{"formula": "Ta2VOs3", "sg": "P63/mmc", "xc": "r2SCAN", "conventional cell volume (12 atoms) [Å³]": 185.9, "volume per atom [Å³]": 15.49}
{"formula": "Ti2FeIr2CuGa2", "sg": "P-4m2", "xc": "r2SCAN", "conventional cell volume [Å³]": 110.6, "number of atoms in the cell": 8}
{"formula": "Pt3TiZn2", "sg": "P4/mmm, tetragonal", "xc": "PET-MAD-S 1.6 (machine-learned potential)", "conventional cell volume (6 atoms) [Å³]": 87.76, "volume per atom [Å³]": 14.63}
{"formula": "SSeZr", "sg": "P3m1, trigonal", "xc": "PET-MAD-S 1.6+D3(BJ) (machine-learned potential)", "conventional cell volume (Z = 1) [Å³]": 72.04}
{"formula": "Al4Pd", "sg": "Ccce, orthorhombic", "xc": "PET-OMat-S (machine-learned potential)", "conventional cell volume (Z = 4) [Å³]": 353.3, "volume per atom [Å³]": 17.67}
{"formula": "As2Co", "sg": "Pnnm, orthorhombic", "xc": "PBE", "conventional cell volume (Z = 2) [Å³]": 94.87, "volume per atom [Å³]": 15.81}
{"formula": "CoGa5La", "sg": "P4/mmm, tetragonal", "xc": "MACE-MPA-0 (machine-learned potential)", "conventional cell volume [Å³]": 132.3, "number of atoms in the cell": 7, "volume per atom [Å³]": 18.91}
{"formula": "Ta5VN6", "sg": "P-6", "xc": "MACE-MPA-0 (machine-learned potential)", "conventional cell volume [Å³]": 130.4, "number of formula units Z": 1, "volume per atom [Å³]": 10.87}